Within mBEEF, SrHgC2O6 in R-3 (remark: doubtful: it includes the strain energy of another functional's geometry) is found to have a formation energy of -1.80 eV/atom.

Al2Ag2TeSe3 in C2, #5 was studied in HSE12s, where its calculated band gap equals 2.28 eV.

Within r²SCAN, AlLaTeO6 in P-31c, #163 (T/K = 600) is found to have a lattice thermal conductivity of 4.0 W/(m K), an isotopically pure lattice thermal conductivity of 4.0 W/(m K), a lattice thermal conductivity in 100 nm grains of 3.3 W/(m K), a lattice thermal diffusivity of 1.4 mm²/s, an isochoric heat capacity of 2.91 MJ/(m³ K) and a heat capacity weighted anharmonic linewidth percent of frequency of 2.6.

HfSc2Na2Se6 in C2/m, #12 was studied in r2SCAN+rVV10, where its mean Bader charge (Na) equals 0.86 e, its mean Bader charge (Sc) equals 1.81 e, its mean Bader charge (Hf) equals 2.13 e and its mean Bader charge (Se) equals -1.24 e.